Simulation summary

According to r²SCAN+rVV10, C₇H₃ClN₂O₂ in P1̄, no. 2 has a unit cell volume of 358.4 Å³, a number of formula units Z of 2 and a volume per atom of 11.95 Å³.

At the DFT (r2SCAN) level, Ca2AuGaSe4 in I-42m shows a unit cell volume of 473.7 Å³ and a number of atoms in the cell of 16.

At the CHGNet 0.3.0 (machine-learned potential) level, Hf₂Ag in I4/mmm, no. 139 (remark: doubtful: it relaxed to a cell whose proportions differ from the given one's by over 8%) shows a unit cell volume of 123.2 Å³ and a number of atoms in the cell of 6.

According to DFT (r2SCAN), ordered Ta₀.₂₅Nb₀.₇₅Pd₂ in Immm, no. 71 has a unit cell volume (24 atoms) of 381.0 Å³ and a volume per atom of 15.87 Å³.

At the DFT (r2SCAN) level, Rb₄LiZn₃F₁₂ in Im3̄m, no. 229 shows a unit cell volume of 551.2 Å³ and a number of atoms in the cell of 40.

At the SevenNet-l3i5 (machine-learned potential) level, Mg2ZnCdSn2O8 in Imm2 shows a unit cell volume of 353.2 Å³ and a number of formula units Z of 2.

According to HSE06+D3, AlPS₄ in C2/m, no. 12 has a unit cell volume (Z = 4) of 500.5 Å³ and a volume per atom of 20.85 Å³.

According to SevenNet-0+D3(BJ) (machine-learned potential), ordered Al₁.₅Ga₀.₅O₃ in R3, no. 146 has a unit cell volume (hexagonal axes, 30 atoms) of 267.0 Å³.

At the DFT (r2SCAN) level, ScS in P6₃/mmc, no. 194 shows a unit cell volume (4 atoms) of 71.48 Å³.

According to DFT-PBEsol, ordered PbTe₀.₂₅S₀.₇₅ in Pm3̄m, no. 221 has a unit cell volume (8 atoms) of 222.2 Å³.

At the r²SCAN+rVV10 level, LaCoGe₃ in I4mm, no. 107 shows a unit cell volume of 183.6 Å³ and a number of atoms in the cell of 10.

According to EAM (force field), FeCo₃ in Pmmm, no. 47 has a unit cell volume of 44.92 Å³ and a number of atoms in the cell of 4.

At the r²SCAN+rVV10 level, CsNa₂BO₃ in Pmmn, no. 59 shows a unit cell volume (14 atoms) of 197.4 Å³.

At the DFT-PBEsol level, cubic KZnF₃ shows a unit cell volume (5 atoms) of 66.55 Å³ and a volume per atom of 13.31 Å³.

According to DFT (r2SCAN), Cr₇Ni in Im3̄m, no. 229 (remark: doubtful) has a unit cell volume (Z = 2) of 206.4 Å³ and a volume per atom of 12.90 Å³.

At the DFT-PBE level, CrC in Fm-3m shows a unit cell volume of 69.23 Å³, a number of atoms in the cell of 8 and a volume per atom of 8.654 Å³.